First-principles data

We ran r2SCAN+U on rhombohedral SnCoO3 in R-3 (calculated at 300 K) and found that its lattice thermal conductivity (a) is 12 W/(m K), its lattice thermal conductivity (b) is 12 W/(m K) and its lattice thermal conductivity (c) is 10 W/(m K).
When trigonal IrPtSrO6 in P312 (calculated at 300 K) is calculated with r2SCAN, the lattice thermal conductivity is 8.3 W/(m K), the isotopically pure lattice thermal conductivity is 8.3 W/(m K), the lattice thermal conductivity in 100 nm grains is 5.7 W/(m K), the lattice thermal diffusivity is 3.7 mm²/s, the isochoric heat capacity is 2.22 MJ/(m³ K) and the heat capacity weighted anharmonic linewidth percent of frequency is 0.93.
We ran r2SCAN+rVV10 on 2H-MoSeS in P63mc (calculated at 300 K) and found that its lattice thermal conductivity is 46 W/(m K), its isotopically pure lattice thermal conductivity is 53 W/(m K), its lattice thermal conductivity in 100 nm grains is 19 W/(m K), its lattice thermal diffusivity is 24 mm²/s, its isochoric heat capacity is 1.89 MJ/(m³ K) and its heat capacity weighted anharmonic linewidth percent of frequency is 0.24.
When tetragonal ZrBa2Te2S2 in I4/mmm (calculated at 300 K) is calculated with r2SCAN+rVV10, the lattice thermal conductivity (a) is 3.7 W/(m K), the lattice thermal conductivity (b) is 3.7 W/(m K) and the lattice thermal conductivity (c) is 1.5 W/(m K).
When TiSnO4 in I-4m2 (at 300 K) is calculated with r2SCAN, the lattice thermal conductivity (a) is 11 W/(m K), the lattice thermal conductivity (b) is 11 W/(m K) and the lattice thermal conductivity (c) is 5.5 W/(m K).
When CuAu-type InCuS2 (calculated at 300 K) is calculated with r2SCAN, the lattice thermal conductivity (a) is 9.7 W/(m K), the lattice thermal conductivity (b) is 9.7 W/(m K) and the lattice thermal conductivity (c) is 8.4 W/(m K). When InCuS2 (chalcopyrite, I-42d) is measured, the thermal conductivity is 0.037 W/(cm K), or 3.7 W/(m K).
When tetragonal MnKAs in P4/nmm (calculated at 300 K) is calculated with r2SCAN+rVV10, the lattice thermal conductivity (a) is 7.3 W/(m K), the lattice thermal conductivity (b) is 7.3 W/(m K) and the lattice thermal conductivity (c) is 2.2 W/(m K).
We ran r2SCAN on monoclinic Ba2YbB2O6Cl in P21/m (calculated at 600 K) and found that its lattice thermal conductivity is 0.99 W/(m K), its isotopically pure lattice thermal conductivity is 1.0 W/(m K), its lattice thermal conductivity in 100 nm grains is 0.90 W/(m K), its lattice thermal diffusivity is 0.43 mm²/s, its isochoric heat capacity is 2.32 MJ/(m³ K) and its heat capacity weighted anharmonic linewidth percent of frequency is 7.3.